- Ru2Co5, film, in (0001) orientation,, ≈14-Å-thick layer, film plane {111} in the underlying cubic frame, outermost Ru exchanged for Cu: PBEsol+DMFT electronic heat capacity coefficient γ 84.35 mJ/(mol K²)
- BaMg10Al2 (space group Fmmm): r²SCAN energy above hull 13 meV/atom, cohesive energy 2.09 eV/atom, states at Fermi level 0.40 per eV per atom, unenhanced Sommerfeld coefficient 12.2 mJ/(mol K²), density 2.32 g/cm³